We ran LDA on Mg5ZnTe3Se3 (#146) and found that its cell volume V (hexagonal axes) is 1026 Å³, its number of formula units Z is 3 and its volume per atom is 28.50 Å³. We ran PBEsol on Nb6CN2 (P-3m1) and found that its cell volume V is 121.6 Å³, its number of atoms in the cell is 9 and its volume per atom is 13.51 Å³. When Pd6In3HfGa2 (#65) is calculated with r2SCAN+SOC, the volume of the conventional unit cell (Z = 2) is 398.2 Å³. When ordered CaPtSi0.75Ge0.25 (#146) is calculated with HSE12s, the volume of the unit cell (hexagonal axes, 36 atoms) is 778.2 Å³. We ran r2SCAN+rVV10 on Cs2CuMnS4 (#70) and found that its conventional cell volume (Z = 8) is 1790 Å³ and its volume per atom is 27.97 Å³. When MoZn6 (#225) is calculated with AM05, the volume of the conventional unit cell (28 atoms) is 437.0 Å³. We ran r2SCAN on Tl2Be3S4 (#72) and found that its unit cell volume is 698.0 Å³ and its number of atoms in the cell is 36. When ordered Cd0.125Hg0.375Zn0.5S (#156) is calculated with r2SCAN, the volume of the conventional unit cell (16 atoms) is 361.0 Å³. We ran r2SCAN+U on Li2TiVO4 (P2/m) and found that its conventional cell volume (8 atoms) is 72.72 Å³. When AgCuCdSiTe4 (I-4) is calculated with HSE06, the volume of the unit cell is 478.9 Å³ and the number of formula units Z is 2. When Ti3AlC (#221) is calculated with r2SCAN, the unit-cell volume is 72.36 Å³ and the number of formula units Z is 1. When Li2YSbTe2Se2 (#10) is calculated with PBEsol, the cell volume (Z = 1) is 201.5 Å³.